Calculations on tetragonal ordered CdSe$_{0.5}$S$_{0.5}$ (space group P$\bar{4}$m2, no. 115) ((3,3) superlattice) with DFT (PBEsol) (remark: doubtful: the k-mesh, or the interpolation on it, may be too coarse) yield an average κ$_L$ at 300 K of 6.932 W/(m·K), a κ$_{ph}$ ∥ c at 300 K of 6.146 W/(m·K) and an average κ$_L$ at 300 K (isotopically pure) of 7.101 W/(m·K).
Calculations on orthorhombic ordered Ga$_{0.75}$Al$_{0.25}$As$_{0.25}$P$_{0.75}$ (space group Pmm2, no. 25) with PET-OMat-S (machine-learned potential) yield an average κ$_L$ at 300 K of 36.68 W/(m·K) and an average κ$_L$ at 300 K (isotopically pure) of 37.61 W/(m·K).
With PET-MAD-S 1.6 (machine-learned potential), we obtain for antifluorite Rb2Te (space group Fm-3m) an average κ$_L$ at 300 K of 1.948 W/(m·K) and an average κ$_L$ at 300 K (isotopically pure) of 1.961 W/(m·K).